{"compound": "AgZn2AlO4", "space_group": "I-42m, #121", "system": "at T = 300 K", "method": "r²SCAN", "cutoff frequency for 50% of the phonon heat transport in 100 nm grains [cm-1]": 91, "cutoff frequency for 90% of the phonon heat transport in 100 nm grains [cm-1]": 188}
{"compound": "MgNiSiO4", "space_group": "Pnma", "system": "at 600 K", "method": "r2SCAN+U", "cutoff frequency for 50% of the phonon heat transport in 100 nm grains [cm-1]": 114, "cutoff frequency for 90% of the phonon heat transport in 100 nm grains [cm-1]": 299}
{"compound": "KMgAs", "space_group": "P4/nmm, #129", "system": "at T = 600 K", "method": "r2SCAN+rVV10", "cutoff frequency for 50% of the phonon heat transport in 100 nm grains [cm-1]": 74, "cutoff frequency for 90% of the phonon heat transport in 100 nm grains [cm-1]": 229}
{"compound": "Sr2PdIrO6", "space_group": "C2/m", "system": "at 300 K", "method": "r²SCAN", "cutoff frequency for 50% of the phonon heat transport in 100 nm grains [cm-1]": 68, "cutoff frequency for 90% of the phonon heat transport in 100 nm grains [cm-1]": 184}
{"compound": "Ba3FeUS6", "space_group": "R-3c", "system": "at 600 K", "method": "r2SCAN+rVV10", "cutoff frequency for 50% of the phonon heat transport in 100 nm grains [cm-1]": 38, "cutoff frequency for 90% of the phonon heat transport in 100 nm grains [cm-1]": 128}
{"compound": "KLiThSe3", "space_group": "Cmcm, #63", "system": "at T = 300 K", "method": "r2SCAN+rVV10", "cutoff frequency for 50% of the phonon heat transport in 100 nm grains [cm-1]": 46, "cutoff frequency for 90% of the phonon heat transport in 100 nm grains [cm-1]": 148}
{"compound": "CoTi4(PO4)6", "space_group": "R-3, #148", "system": "at T = 600 K", "method": "r2SCAN+U", "cutoff frequency for 50% of the phonon heat transport in 100 nm grains [cm-1]": 75, "cutoff frequency for 90% of the phonon heat transport in 100 nm grains [cm-1]": 394}
{"compound": "Ba3MnUS6", "space_group": "R-3c", "system": "at 300 K", "method": "r2SCAN+rVV10", "cutoff frequency for 50% of the phonon heat transport in 100 nm grains [cm-1]": 46, "cutoff frequency for 90% of the phonon heat transport in 100 nm grains [cm-1]": 173}